Calculated properties

HgZnTe2 [I-42d, no. 122] was studied in r2SCAN0, where its conventional cell volume equals 500.9 Å³ and its number of formula units Z equals 4.

Within PET-MAD-S 1.6 (machine-learned potential), MoP [P-6m2] is found to have a conventional cell volume (2 atoms) of 28.84 Å³ and a volume per atom of 14.42 Å³.

Within MACE-MPA-0 (machine-learned potential), Rh3NiGa2 [P-3m1, no. 164] is found to have a conventional cell volume (6 atoms) of 81.18 Å³ and a volume per atom of 13.53 Å³.

VSnS4 [P3m1, no. 156] was studied in PBE+D3(BJ), where its conventional cell volume (6 atoms) equals 119.0 Å³.

Li2MgCd [P6_3/mmc, no. 194] was studied in PBE, where its conventional cell volume equals 172.2 Å³ and its number of atoms in the cell equals 8.

Within r²SCAN, Fe3CoNi8 [Pmmm, no. 47] is found to have a conventional cell volume of 130.3 Å³ and a number of atoms in the cell of 12.

Bi2FeF8 [C2/m, no. 12] was studied in r2SCAN+U, where its conventional cell volume equals 321.4 Å³ and its number of formula units Z equals 2.

Within PET-OMat-S (machine-learned potential), Mn3Pt [Pm-3m, no. 221] (remark: not the ground state) is found to have a conventional cell volume (Z = 1) of 52.33 Å³.